Calculated properties

DFT-r2SCAN run on tin(II) oxide (SnO) (Pca21) finished: powder SHG coefficient = 4.33 pm/V, maximum SHG coefficient d for parallel pump and harmonic polarizations = 10.4 pm/V, Miller coefficient = 0.031 pm/V
DFT-r2SCAN run on SiPN3 (P21) finished: powder SHG coefficient = 1.70 pm/V, maximum SHG coefficient d for parallel pump and harmonic polarizations = 2.23 pm/V, Miller coefficient = 0.067 pm/V
DFT-r2SCAN run on CuGaSeS (Cc) finished: powder SHG coefficient = 31.3 pm/V, maximum SHG coefficient d for parallel pump and harmonic polarizations = 61.2 pm/V, Miller coefficient = 0.079 pm/V
DFT-r2SCAN run on epsilon-gallium monotelluride (P-6m2) finished: powder SHG coefficient = 37.6 pm/V, maximum SHG coefficient d for parallel pump and harmonic polarizations = 54.5 pm/V, Miller coefficient = 0.087 pm/V
DFT-r2SCAN run on ordered Mg0.5Cd0.5S (P-4m2) finished: powder SHG coefficient = 5.36 pm/V, maximum SHG coefficient d for parallel pump and harmonic polarizations = 7.32 pm/V, Miller coefficient = 0.123 pm/V
DFT-r2SCAN run on strontium yttrium aluminum sulfide (Sr2YAlS5) (Cmc21) finished: powder SHG coefficient = 2.69 pm/V, maximum SHG coefficient d for parallel pump and harmonic polarizations = 4.18 pm/V, Miller coefficient = 0.047 pm/V
DFT-r2SCAN run on GeRuS (Pmn21) finished: powder SHG coefficient = 171 pm/V, maximum SHG coefficient d for parallel pump and harmonic polarizations = 355 pm/V, Miller coefficient = 0.033 pm/V
DFT-r2SCAN run on BeSiAsP (I212121) finished: powder SHG coefficient = 20.2 pm/V, maximum SHG coefficient d for parallel pump and harmonic polarizations = 27.6 pm/V, Miller coefficient = 0.037 pm/V
DFT-r2SCAN run on Ba7SrTi8O24 (I4mm) finished: powder SHG coefficient = 12.4 pm/V, maximum SHG coefficient d for parallel pump and harmonic polarizations = 14.8 pm/V, Miller coefficient = 0.140 pm/V
DFT-r2SCAN run on mercury hydroxyfluoride (Hg(OH)F) (P212121) finished: powder SHG coefficient = 0.63 pm/V, maximum SHG coefficient d for parallel pump and harmonic polarizations = 0.86 pm/V, Miller coefficient = 0.044 pm/V
DFT-r2SCAN run on AlPS4 (I-4) finished: powder SHG coefficient = 11.2 pm/V, maximum SHG coefficient d for parallel pump and harmonic polarizations = 15.3 pm/V, Miller coefficient = 0.214 pm/V
DFT-r2SCAN run on CaGa2As2O7 (R32) finished: powder SHG coefficient = 1.66 pm/V, maximum SHG coefficient d for parallel pump and harmonic polarizations = 2.40 pm/V, Miller coefficient = 0.160 pm/V
DFT-r2SCAN run on ordered MgSe0.75S0.25 (R3m) finished: powder SHG coefficient = 2.36 pm/V, maximum SHG coefficient d for parallel pump and harmonic polarizations = 3.25 pm/V, Miller coefficient = 0.076 pm/V
DFT-r2SCAN run on cesium lithium vanadium oxide (Cs2LiVO4) (Cmc21) finished: powder SHG coefficient = 1.95 pm/V, maximum SHG coefficient d for parallel pump and harmonic polarizations = 3.06 pm/V, Miller coefficient = 0.265 pm/V
DFT-r2SCAN run on indium tin selenide (In2SnSe5) (P1) finished: powder SHG coefficient = 53.8 pm/V, maximum SHG coefficient d for parallel pump and harmonic polarizations = 116 pm/V, Miller coefficient = 0.301 pm/V
DFT-r2SCAN run on selenious anhydride (SeO2) (P41212) finished: powder SHG coefficient = 0.00 pm/V, maximum SHG coefficient d for parallel pump and harmonic polarizations = 0.00 pm/V
DFT-r2SCAN run on erbium gallium sulfide (Er3GaS6) (Cmc21) finished: powder SHG coefficient = 6.63 pm/V, maximum SHG coefficient d for parallel pump and harmonic polarizations = 10.1 pm/V, Miller coefficient = 0.053 pm/V
DFT-r2SCAN run on ordered CdTe0.2S0.8 (I-4m2) finished: powder SHG coefficient = 16.2 pm/V, maximum SHG coefficient d for parallel pump and harmonic polarizations = 22.1 pm/V, Miller coefficient = 0.128 pm/V
DFT-r2SCAN run on monocalcium gallate (CaGa2O4) (Ama2) finished: powder SHG coefficient = 0.71 pm/V, maximum SHG coefficient d for parallel pump and harmonic polarizations = 1.48 pm/V, Miller coefficient = 0.067 pm/V
DFT-r2SCAN run on ordered RuSb0.5As1.5 (Pm) finished: powder SHG coefficient = 52.3 pm/V, maximum SHG coefficient d for parallel pump and harmonic polarizations = 102 pm/V, Miller coefficient = 0.007 pm/V
DFT-r2SCAN run on La2Cu2O2SeS (P4mm) finished: powder SHG coefficient = 1.27 pm/V, maximum SHG coefficient d for parallel pump and harmonic polarizations = 1.52 pm/V, Miller coefficient = 0.006 pm/V
DFT-r2SCAN run on lithium beryllium antimonide (LiBeSb) (P63mc) finished: powder SHG coefficient = 68.4 pm/V, maximum SHG coefficient d for parallel pump and harmonic polarizations = 136 pm/V, Miller coefficient = 0.055 pm/V
DFT-r2SCAN run on Ca2LaVN4 (Pmn21) finished: powder SHG coefficient = 8.11 pm/V, maximum SHG coefficient d for parallel pump and harmonic polarizations = 14.0 pm/V, Miller coefficient = 0.073 pm/V
DFT-r2SCAN run on SrMgSi2P4 (I-4) finished: powder SHG coefficient = 18.0 pm/V, maximum SHG coefficient d for parallel pump and harmonic polarizations = 24.5 pm/V, Miller coefficient = 0.036 pm/V